First-principles data

| compound | symmetry | method | remark | result |
|---|---|---|---|---|
| cubic HfTiMnCo | F-43m | r²SCAN | - | total spin moment 0.00 μB per formula unit |
| orthorhombic V<sub>5</sub>Mn<sub>4</sub>FeCu<sub>2</sub> | Pmma | r²SCAN | the magnetic order is undecided | magnetic moment 1.54 μB/formula unit |
| orthorhombic K<sub>2</sub>NaFeO<sub>2</sub> | Ama2 | r²SCAN | - | total magnetic moment per formula unit 0.00 μB |
| triclinic Li<sub>10</sub>Sr<sub>5</sub>Ge<sub>4</sub>SiO<sub>20</sub> | P1 | r²SCAN | - | magnetic moment 0.00 μB per formula unit |
| alpha-ThNi<sub>2</sub>P<sub>2</sub> | - | r²SCAN | - | magnetic moment per formula unit 0.00 μB |
| CdZnSn2Sb4 | P21 | r²SCAN+rVV10 | - | M<sub>tot</sub> per f.u. 0.00 μ_B |
| Li4CoSn2S7 | C2 | mBEEF | another spin order may be lower | total magnetization 3.00 μB per formula unit |
| rhombohedral PtGaO<sub>2</sub> | R-3m | r²SCAN | - | net magnetic moment 0.00 μB/formula unit |
| NaMnSb | P4/nmm | PBEsol | - | M<sub>tot</sub> per f.u. 0.00 μ_B |
| K2MoCl4 | P4/mmm | r²SCAN | - | net magnetic moment 0.00 μB per formula unit |
| trigonal Co<sub>2</sub>Cu<sub>7</sub>Sn<sub>3</sub> | P3m1 | LDA | - | magnetic moment 0.44 μB/formula unit |
| trigonal K<sub>3</sub>YV<sub>2</sub>O<sub>8</sub> | P-3m1 | r²SCAN | - | total magnetic moment 0.00 μB per formula unit |
| rhombohedral TbCuO<sub>2</sub> | R-3m | r²SCAN | 4f moments left out | total spin moment 0.00 μB/formula unit |
| orthorhombic NpMoB<sub>4</sub> | Cmmm | r²SCAN | - | total magnetic moment 0.00 μB/formula unit |
| tetragonal LuZrTcBe | P4mm | r²SCAN | - | net moment 0.00 μB/formula unit |
| orthorhombic Cr<sub>2</sub>OSI<sub>2</sub> | Pmm2 | rev-vdW-DF2 | another spin order may be lower | net magnetic moment 6.0 μB/formula unit |